DFT results

Task: estimate the DFT-r2SCAN result for the (100) surface of Nb3P [P42/n] (ending in Nb over P).
Answer: specific surface energy 2.48 J/m²